DFT results

We ran DFT-PBEsol on intermetallic Nb2Pt2Ag5Pd3 in Cm, #8 and found that its conventional cell volume (24 atoms) is 378.7 Å³.
We ran DFT-r2SCAN on Ti3NbMo in C2/m and found that its conventional cell volume is 337.8 Å³ and its number of atoms in the cell is 20.
When mercury cadmium selenide (HgCd3Se4) in R3m, #160 is calculated with PET-MAD-S 1.6 (machine-learned potential), the conventional cell volume (hexagonal axes) is 698.2 Å³ and the number of formula units Z is 3.
We ran DFT-PBE on intermetallic NbSnBi in Cc, #9 and found that its conventional cell volume is 570.6 Å³ and its number of atoms in the cell is 24.